Simulation summary

| formula | symmetry | theory | first-order pressure coefficient of the electronic gap [meV/GPa] | computed volumetric deformation potential of the energy gap [eV] | computed volume deformation potential of the minimum direct band gap [eV] | B [GPa] |
|---|---|---|---|---|---|---|
| SrAgAsO4 | Cmcm | r2SCAN | -1.3 | 0.11 | -1.03 | 85.5 |
| orthorhombic C5H4O4 | #63 | r²SCAN+rVV10 | -63.4 | 0.85 | 0.85 | 13.4 |
| monoclinic C10H12ClNO3 | #4 | r²SCAN+rVV10 | -65.5 | 0.91 | 0.89 | 14.0 |
| monoclinic TeSe3O9 | #9 | r2SCAN | -15.4 | 0.31 | -0.27 | 20.0 |